Computed values

| Crystal | Space group | System | Theory | Result |
|---|---|---|---|---|
| PtYb | Pnma | - | r²SCAN | states at the Fermi level 2.19 per eV per atom |
| Zn2AuLa | Cmcm | - | r²SCAN | colour CIELAB (L*) 82; colour CIELAB (a*) -5; colour CIELAB (b*) 4; colour CIELAB (C*) 7 |
| Pt5Ni4 | P1 | - | r²SCAN | elastic constant (C11) 350 GPa; elastic constant (C12) 151 GPa; elastic constant (C13) 164 GPa; elastic constant (C22) 363 GPa; elastic constant (C23) 167 GPa; elastic constant (C33) 328 GPa |
| YSe2 | Immm | - | r2SCAN+rVV10 | energy above hull 41 meV/atom; cohesive energy 5.06 eV/atom; density 5.39 g/cm³ |
| TeSe3O | P1 | at 300 K | r2SCAN+rVV10 | lattice thermal conductivity within one 100 nm grain (a) 0.55 W/(m K); lattice thermal conductivity within one 100 nm grain (b) 0.58 W/(m K); lattice thermal conductivity within one 100 nm grain (c) 0.45 W/(m K) |
| PaTaVO6 | P-31c | - | r2SCAN+U | hole mass (in the ab plane) 20 m_e |
| RuFe4Ti5 | P4/m | - | r²SCAN | shear modulus 115 GPa; Young's modulus 291 GPa |
| IrLiNa2Cl6 | R3 | - | r²SCAN | distance to the next valence band 0.00 eV |